Calculated properties

We ran r2SCAN with HSE06 band edges on Na vacancy in NaLuS2 (R-3m) (remark: further charges may be stable) and found that its (+1/−1) CTL above the VBM is 0.17 eV and its (+1/−1) CTL below the CBM is 3.11 eV.